C14H17BrCl2N2S (space group P-1) by r2SCAN+rVV10 -> volume of the unit cell 802.2 Å³, number of atoms in the cell 74
TaW₆ (space group R3̄m, #166) by EAM (force field) -> volume of the unit cell (hexagonal axes, Z = 3) 338.0 Å³
Th3S3H3IBr2 (space group Cm) by r2SCAN+D3(BJ) -> volume of the unit cell 575.4 Å³, number of atoms in the cell 24
Co₃Pt (space group I4/mmm, #139) by MACE-MPA-0 (machine-learned potential) -> conventional cell volume (Z = 4) 196.3 Å³, volume per atom 12.27 Å³
CoPdNi₂Si₈ (space group Cm, #8) by MACE-MPA-0 (machine-learned potential) -> unit cell volume (24 atoms) 335.8 Å³, volume per atom 13.99 Å³
K2PdCl4 (space group P4/mmm) by HSEsol -> unit cell volume (Z = 1) 201.0 Å³
YFeO₃ (space group Pnma, #62) by r2SCAN+rVV10 -> unit-cell volume 247.6 Å³, number of formula units Z 4, volume per atom 12.38 Å³
CoNi3Si2 (space group P21/m) by DFT (PBEsol) -> conventional cell volume (12 atoms) 126.5 Å³
CrVI₃Cl (space group C2/c, #15) by r2SCAN+U+rVV10 -> unit cell volume 735.4 Å³, number of atoms in the cell 24
KHg₂MnBr₈ (space group P1̄, #2) by r2SCAN+U+rVV10 -> unit cell volume 369.0 Å³, number of formula units Z 1
Sr₄Pt (space group P2/m, #10) by DFT (PBEsol) -> conventional cell volume (Z = 1) 218.1 Å³, volume per atom 43.62 Å³
rock-salt AlAs by GFN1-xTB (tight binding) -> unit cell volume (8 atoms) 132.5 Å³
Cd₃S₂Te (space group C2/m, #12) by DFT (PBEsol) -> conventional cell volume 534.8 Å³, number of atoms in the cell 24, volume per atom 22.28 Å³
Zr₂InC MAX phase by SevenNet-l3i5 (machine-learned potential) -> conventional cell volume (Z = 2) 149.3 Å³, volume per atom 18.66 Å³
KAgO2 (space group Pmmm) by SevenNet-l3i5+D3(BJ) (machine-learned potential) -> unit cell volume 64.49 Å³, number of atoms in the cell 4
FrLiCuPo₂ (space group I4̄m2, #119) by PET-MAD-S 1.6 (machine-learned potential) (remark: doubtful: it relaxed to a cell whose proportions differ from the given one's by over 8%) -> unit cell volume 328.2 Å³, number of formula units Z 2
Ir₅Sn₇ (space group P4̄n2, #118) by DFT (r2SCAN) -> unit cell volume (48 atoms) 964.3 Å³
fluorite EuF₂ by DFT (r2SCAN) -> volume of the conventional unit cell (12 atoms) 195.8 Å³
Ti3InN (space group Pm-3m) by DFT (PBEsol) -> cell volume V (Z = 1) 71.41 Å³, volume per atom 14.28 Å³
CuNbS₃ (space group R3c, #161) by DFT (PBEsol) -> unit cell volume (hexagonal axes) 539.0 Å³, number of atoms in the cell 30, volume per atom 17.97 Å³
MgIn2S3 (space group P-3m1) by DFT (PBEsol) -> unit cell volume (Z = 1) 122.8 Å³, volume per atom 20.47 Å³
A15 V₃Sn by r2SCAN+rVV10 -> volume of the unit cell 119.2 Å³, number of formula units Z 2
CdZnTe₂ (space group P4̄m2, #115) by PET-OMAD-S (machine-learned potential) -> cell volume (4 atoms) 124.1 Å³, volume per atom 31.02 Å³
CaTbAl4 (space group F-43m) by BEEF-vdW -> cell volume V 495.6 Å³, number of atoms in the cell 24, volume per atom 20.65 Å³
Zr₈Pd (space group I4/mmm, #139) by r2SCAN+SOC -> conventional cell volume 392.4 Å³, number of atoms in the cell 18
AgPS (space group Pnma, #62) by DFT (r2SCAN) -> volume of the unit cell 249.6 Å³, number of formula units Z 4
MgNiAl₂O₆ (space group R3̄, #148) by DFT (r2SCAN) -> cell volume V (hexagonal axes) 529.8 Å³, number of formula units Z 6
ZnAlPO (space group P1, #1) by r2SCAN+rVV10 -> unit cell volume 1227 Å³, number of formula units Z 20
Ga₄TeSeS₂ (space group Fmm2, #42) by SevenNet-0 (machine-learned potential) -> conventional cell volume 815.9 Å³, number of atoms in the cell 32, volume per atom 25.50 Å³
BaLaMnFeO6 (space group I-4) by DFT (r2SCAN) -> conventional cell volume (Z = 2) 239.6 Å³
CaFe4Sb12 (space group Im-3) by BEEF-vdW -> cell volume V 796.6 Å³, number of formula units Z 2
Tl3Cd2NiF9 (space group P-3m1) by r2SCAN+U -> unit-cell volume (15 atoms) 237.3 Å³, volume per atom 15.82 Å³